Simulation summary

- Al2CS (space group P-4m2): SCAN average volume per atom 15 Å3/atom
- TiRu2Ge (space group P4/mmm): r2SCAN+rVV10 bulk modulus B0 241 GPa
- TaTi7C8 (space group Fm-3m): r2SCAN meta-GGA maximum phonon energy 98 meV
- Hf3Sc2Ge4 (space group P21/c): r2SCAN meta-GGA average volume per atom 19 Å3/atom
- SnCdAu2S4 (space group I-42m): PBEsol+D3(BJ) (remark: without LO-TO splitting) highest phonon wavenumber at q = 0 (without LO–TO splitting) 332 cm⁻¹
- Sc2SnO (space group R-3m): SevenNet-0 (machine-learned potential) lowest Γ-point phonon frequency excluding acoustic modes (imaginary reported as negative) 85.92 cm⁻¹
- YSr2GeSe5 (space group Cmc21): r2SCAN+rVV10 D(EF) 0.045 per eV per atom
- Zr9N11 (space group Cm), NM calculation: r2SCAN meta-GGA mass per unit volume 5.64 g cm⁻³, atomization energy per atom 6.93 eV atom⁻¹, D(EF) 0.234 per eV per atom
- Li4Mn2P3O12 (space group P-1): r2SCAN+U E_f -2.5 eV atom⁻¹
- AuRbF4 (space group I4/mcm): r2SCAN meta-GGA formation energy relative to the convex hull 0.0 meV atom⁻¹, atomization energy per atom 3.24 eV atom⁻¹, mass per unit volume 5.23 g cm⁻³, formation enthalpy with spin-orbit coupling -1.974 eV atom⁻¹ [experiment: density = 5.25 g/cm³ (KBrF4 type, powder, X-ray density)]
- RhNi2P2 (space group Cmcm): r2SCAN meta-GGA mass per unit volume 7.06 g cm⁻³, atomization energy per atom 4.77 eV atom⁻¹, D(EF) 0.548 per eV per atom
- Al9Pd3La2 (space group Cmcm): r2SCAN meta-GGA imaginary part of the interband dielectric function at 0.5 eV 32, imaginary part of the interband dielectric function at 0.75 eV 28, imaginary part of the interband dielectric function at 1 eV 30, imaginary part of the interband dielectric function at 1.25 eV 33, imaginary part of the interband dielectric function at 1.5 eV 32, imaginary part of the interband dielectric function at 2 eV 27
- In2AgAsTe2 (space group Cc), temperature: 600, bands: hse06, carriers: electrons, doping: 19: AMSET without the carriers' screening of phonons (r2SCAN's bands fitted to HSE06's, with spin-orbit coupling) electron mobility at 600 K (AMSET) 958 cm²/(V s), AMSET-calculated n-type mobility at 600 K along the axis with the second-highest mobility 950 cm²/(V s), POP share of the total electron scattering rate at 600 K (pure crystal) 95 %, 1/τ_POP (electrons, pure crystal, 600 K) 23.0 per ps, AMSET carrier mobility at an n-type doping level of 10¹⁹ cm⁻³ and T = 600 K 446 cm²/(V s), electrical conductivity σ calculated with AMSET for 10¹⁹ cm⁻³ electron doping at 600 K 715 S/cm
- Ba3NiON2 (space group P4/mmm): r2SCAN meta-GGA average volume per atom 21 Å3/atom
- Ta2O9Te2 (space group P21/c), vanadium at the Ta position, on the 4e position, fractional coordinates 0.37, 0.0, 0.6: HSE06 hybrid DFT (3+/2+) CTL above the VBM 0.89 eV, (3+/2+) CTL below the CBM 3.78 eV, (2+/0) CTL above the VBM 0.95 eV, (2+/0) CTL below the CBM 3.73 eV, (0/-) CTL above the VBM 2.28 eV, (0/-) CTL below the CBM 2.40 eV
- CdGeAs2(100)/Rb2PbCl6(111) stack: r2SCAN+rVV10 interface separation energy 0.750 J/m^2, minimum atom–atom distance between film and substrate 2.21 angstrom, interfacial dipole -1.35 eV